First-principles data

When Ag3Hg (No. 221) is calculated with MACE-MPA-0 (machine-learned potential), the volume of the unit cell is 75.86 Å³, the number of formula units Z is 1 and the volume per atom is 18.96 Å³.

We ran PET-MAD-S 1.6 (machine-learned potential) on Sr2Mg2SiGe (No. 99) and found that its conventional cell volume is 155.0 Å³ and its number of formula units Z is 1.

When TlScSe2 (No. 166) is calculated with r2SCAN+rVV10, the volume of the unit cell (hexagonal axes) is 307.7 Å³ and the number of formula units Z is 3.

When TiAg (Pm-3m) is calculated with MS2, the volume of the conventional unit cell is 34.51 Å³, the number of formula units Z is 1 and the volume per atom is 17.25 Å³.

We ran r2SCAN+D4 on Li4AsH (No. 88) and found that its unit cell volume (Z = 4) is 360.6 Å³.

When CaMn3Ru3P4 (P-6m2) is calculated with r2SCAN meta-GGA, the unit cell volume (Z = 1) is 155.9 Å³.

We ran PBE+D4 on Cd2Hg2SeSTe2 (No. 25) and found that its volume of the unit cell is 249.8 Å³ and its number of formula units Z is 1.

We ran PET-MAD-S 1.6+D3(BJ) (machine-learned potential) on Ca3AsBrCl2 (No. 123) and found that its unit cell volume (7 atoms) is 192.3 Å³.

We ran r2SCAN meta-GGA on Ca2AgSn (Fm-3m) and found that its unit cell volume (Z = 4) is 425.6 Å³.

We ran r2SCAN meta-GGA on Sc3TaAl8 (R3m) and found that its unit cell volume (hexagonal axes, 36 atoms) is 619.9 Å³.

When Ti2ZnGa3 (No. 65) is calculated with DFT (PBEsol), the unit cell volume is 178.8 Å³ and the number of formula units Z is 2.

We ran DFT (PBEsol) on In2Al (Fddd) and found that its cell volume (48 atoms) is 1103 Å³.

When zinc-blende HgTe is calculated with Stillinger-Weber (force field), the cell volume V is 269.6 Å³, the number of formula units Z is 4 and the volume per atom is 33.70 Å³.

We ran SevenNet-0 (machine-learned potential) on ScAlN2 (No. 166) and found that its unit cell volume (hexagonal axes) is 120.3 Å³, its number of formula units Z is 3 and its volume per atom is 10.03 Å³.

When Sc2LiAgTe4 (Ima2) is calculated with r2SCAN meta-GGA, the unit cell volume is 860.4 Å³, the number of atoms in the cell is 32 and the volume per atom is 26.89 Å³.

When SrCaNI (No. 164) is calculated with DFT-LDA, the unit cell volume (8 atoms) is 185.5 Å³.

We ran r2SCAN meta-GGA on Cs2MnCrS4 (No. 5) and found that its conventional cell volume is 505.4 Å³, its number of atoms in the cell is 16 and its volume per atom is 31.59 Å³.

When Au2ZnSnS4 (No. 121) is calculated with DFT (PBEsol), the volume of the unit cell (16 atoms) is 353.5 Å³.

When TiGe (No. 71) is calculated with HSE03, the volume of the conventional unit cell (16 atoms) is 263.6 Å³.

When V5Pt (No. 12) is calculated with DFT (PBEsol), the conventional cell volume is 158.2 Å³ and the number of formula units Z is 2.

We ran r2SCAN meta-GGA on TlSbO4 (No. 65) and found that its volume of the conventional unit cell is 158.8 Å³ and its number of atoms in the cell is 12.

We ran MACE-MPA-0 (machine-learned potential) on Hg3ZnTe4 (No. 7) and found that its unit cell volume (16 atoms) is 561.9 Å³.

We ran DFT-LDA on gamma-TiAl (No. 123) and found that its cell volume is 30.40 Å³ and its number of formula units Z is 1.

When wurtzite BeTe (P63mc) is calculated with SCAN, the cell volume (Z = 2) is 89.72 Å³.